HSE06 + SOC run on Y₂TeS₂ (Immm), n-type conduction finished: highest power factor over relaxation time (300 K) = 13 ×10¹⁰ W/(m K² s), highest power factor over relaxation time (600 K) = 39 ×10¹⁰ W/(m K² s), highest power factor over relaxation time (900 K) = 67 ×10¹⁰ W/(m K² s)
r²SCAN+U+rVV10 run on iron(II) bromide (Ibam) finished: electron effective mass = 18.00 electron masses
HSE06 hybrid DFT run on LaHS₂ (P2₁/m) finished: calculated smallest direct gap = 3.438 eV
AM05 run on Mo3Co3Ni2 (Pmm2), on the lattice of Mo3Co3Pt2 finished: density of states within about 0.2 eV of the Fermi level = 1.142 states/eV per atom, spin polarisation near the Fermi level = -30.75 %, largest spin moment on one atom = 1.668 μB
r²SCAN + SOC run on RbNdO2 (R-3m), electrons finished: Seebeck coefficient at 900 K (doping 1e+18 per cm³) = -677 μV/K, Seebeck coefficient at 900 K (doping 1e+19 per cm³) = -479 μV/K, Seebeck coefficient at 900 K (doping 1e+20 per cm³) = -284 μV/K, Seebeck coefficient at 900 K (doping 1e+21 per cm³) = -115 μV/K
r²SCAN + SOC run on BaPd2As2 (P4/mmm) (remark: The undoped crystal's own electrons and holes change the coefficient by 10 μV/K or more up to 10²¹ per cm³ at 300 K, up to 10²¹ at 600 K and up to 10²¹ at 900 K, and the second set's often at heavier doping and lower temperature too. Those values, of which some even have their sign reversed, hang on the overlap, and on giving electrons and holes the same relaxation time. r2SCAN can close a real gap) finished: undoped Seebeck coefficient (300 K) = -8 μV/K, undoped Seebeck coefficient (600 K) = -12 μV/K, undoped Seebeck coefficient (900 K) = -16 μV/K
MS2 run on Ge₄SiC (P3m1), -3% (0001) biaxial strain finished: density of states within about 0.2 eV of the Fermi level = 0.151 states/eV per atom
r²SCANh run on Ta₂VO₆ (P4₂/mnm), +1% (100) biaxial strain (remark: not the ground state) finished: calculated band gap = 1.07 eV
r²SCANh run on MgZn₃Se₄ (I4̄2m) (remark: without LO-TO splitting) finished: highest zone-center phonon = 297 cm⁻¹
r²SCAN+rVV10 run on Na2S·5H2O (Cmcm) finished: shear modulus = 12.4 GPa, Young's modulus = 33.0 GPa, Poisson ratio = 0.33, density = 1.66 g/cm³, hydrostatic bulk modulus = 31.3 GPa, universal anisotropy index = 0.88; vs observed: density = 1.58 g/cm³
HSE06 hybrid DFT run on barium orthogermanate (Pna2₁) finished: calculated least direct gap = 5.83 eV, calculated band gap with spin-orbit coupling = 5.83 eV
r²SCAN+rVV10 run on r-boron nitride (R3m) finished: electron effective mass = 0.49 electron masses
r²SCAN+rVV10 run on 1L MoSe₂/TaN(110) finished: unrelaxed work of separation = 1.434 J/m², spacing = 2.569 Å, work function of the contact = 4.380 eV, change of vacuum level on adding the sheet = -0.008 eV
r2SCAN meta-GGA run on LaIn₃S₆ (P2₁/m) finished: rms displacement along one axis at 298 K (La) = 0.090 Å, rms displacement along one axis at 298 K (In) = 0.110 Å, rms displacement along one axis at 298 K (S) = 0.099 Å
r2SCAN meta-GGA run on YGe on a GaN(101̄0) substrate finished: interface energy = 0.78 J/m²
r2SCAN meta-GGA run on Sr₃LaAg₄ (P4/mmm) finished: reflectance (450 nm) = 45 %, reflectance (550 nm) = 45 %, reflectance (633 nm) = 43 %, reflectance (650 nm) = 44 %